Within r2SCAN, cubic Ba4Zn [Pm-3m] is found to have an E above hull of 72 meV per atom, a crystal binding energy relative to isolated atoms of 1.94 eV atom⁻¹, an electronic DOS g(E_F) of 1.10 per eV per atom, a band value of the electronic specific heat coefficient of 13.00 mJ/(mol K²) and a calculated density of 3.43 g/cc.
Within r2SCAN, cubic CrGe (chromium monogermanide) [P213] is found to have an E above hull of 69 meV per atom, a crystal binding energy relative to isolated atoms of 3.62 eV atom⁻¹, an electronic DOS g(E_F) of 0.36 per eV per atom, a band value of the electronic specific heat coefficient of 1.70 mJ/(mol K²) and a calculated density of 7.06 g/cc.
Within r2SCAN, orthorhombic FeAl5 [Pmma] is found to have an E above hull of 84 meV per atom, a crystal binding energy relative to isolated atoms of 3.84 eV atom⁻¹, an electronic DOS g(E_F) of 0.31 per eV per atom, a band value of the electronic specific heat coefficient of 4.44 mJ/(mol K²) and a calculated density of 3.51 g/cc.
Within r2SCAN, hexagonal Ti2Ta3Ge3 [P63/mcm] is found to have an E above hull of 30 meV per atom, a crystal binding energy relative to isolated atoms of 6.13 eV atom⁻¹, an electronic DOS g(E_F) of 0.87 per eV per atom, a band value of the electronic specific heat coefficient of 16.48 mJ/(mol K²), a calculated density of 11.06 g/cc and a formation energy per atom including spin-orbit coupling of -0.531 eV atom⁻¹.
Within r2SCAN, RhCu5Au6 [Immm] is found to have an E above hull of 37 meV per atom, a crystal binding energy relative to isolated atoms of 3.80 eV atom⁻¹, an electronic DOS g(E_F) of 0.39 per eV per atom, a band value of the electronic specific heat coefficient of 11.0 mJ/(mol K²), a calculated density of 15.05 g/cc and a formation energy per atom including spin-orbit coupling of -0.026 eV atom⁻¹.
Within r2SCAN, La2CuAg [Pmc21] is found to have an E above hull of 16 meV per atom, a crystal binding energy relative to isolated atoms of 3.86 eV atom⁻¹, an electronic DOS g(E_F) of 0.54 per eV per atom, a band value of the electronic specific heat coefficient of 5.08 mJ/(mol K²) and a calculated density of 6.97 g/cc.
Within PBEsol+DMFT, orthorhombic WCo5PtAl [Amm2] is found to have a γ of 37.912 mJ/(mol K²).
Within PBEsol+DMFT, orthorhombic NbCo2Ni2Ag [Imm2] is found to have a γ of 30.972 mJ/(mol K²).